Cd3STe2 (Imm2); LAK; cell volume (12 atoms) 402.6 Å³
monoclinic CrMn₃Mg₃O₈ (C2/m); PBE+U; cell volume 321.6 Å³; number of atoms in the cell 30
MoFe2Rh (I4/mmm); MACE-MPA-0 (machine-learned potential); cell volume 104.5 Å³; number of formula units Z 2; volume per atom 13.06 Å³
orthorhombic Mg₅Ca₃C₁₆ (Fmmm); DFT-r2SCAN; cell volume (96 atoms) 1394 Å³